First-principles data

Rb2ZnF2I2 (#139) | r2SCAN meta-GGA | cell volume: 378.2 Å³ | number of formula units Z: 2
SrAuBi (P63/mmc) | DFT (PBEsol) | cell volume: 174.3 Å³ | number of atoms in the cell: 6
ordered In0.25Ga0.75As (#160) | PET-OMat-S (machine-learned potential) | cell volume (hexagonal axes, 24 atoms): 606.8 Å³
ScNi2Al2Si (#191) | r2SCAN meta-GGA | cell volume: 511.2 Å³ | number of formula units Z: 6 | volume per atom: 14.20 Å³
Li7Rh (#225) | DFT (PBEsol) | cell volume: 487.4 Å³ | number of formula units Z: 4
NaSr15Ir8Ta8O48 (P1) | r2SCAN meta-GGA | cell volume: 1006 Å³ | number of atoms in the cell: 80
Be3Se2S (Cmc21) | r2SCAN+rVV10 | cell volume (24 atoms): 387.1 Å³
Fe2InB2 (#65) | r2SCAN meta-GGA | cell volume: 104.1 Å³ | number of atoms in the cell: 10 | volume per atom: 10.41 Å³
Zr2TiTe6 (#148) | rVV10 | cell volume (hexagonal axes, 27 atoms): 817.8 Å³
rhombohedral BiAlO3 (#161) | PET-OMat-S (machine-learned potential) | cell volume (hexagonal axes, 30 atoms): 341.7 Å³ | volume per atom: 11.39 Å³
calcite-type indium borate | r2SCAN meta-GGA | cell volume (hexagonal axes): 316.0 Å³ | number of atoms in the cell: 30
Pa3Si (#139) | r2SCAN meta-GGA | cell volume: 347.4 Å³ | number of formula units Z: 4
antifluorite rubidium oxide | HSE06 hybrid DFT | cell volume: 312.3 Å³ | number of atoms in the cell: 12 | volume per atom: 26.03 Å³
AlVC2 (#156) | PET-OMat-S (machine-learned potential) | cell volume (12 atoms): 129.2 Å³
RuCo2 (#164) | DFT (PBEsol) (remark: not the ground state) | cell volume (3 atoms): 34.48 Å³
TiNbC2 (R-3m) | PET-OMat-S (machine-learned potential) | cell volume (hexagonal axes, Z = 3): 129.8 Å³